LaYIr4 (F-43m) was studied in r2SCAN, where its electron-phonon interaction constant lambda equals 0.277 and its average distance an electron travels between collisions at 300 K equals 4.490 nm.